Calculated properties

- CrPbCsF6 (space group Imma): r2SCAN+U unit cell volume (Z = 4) 642.6 Å³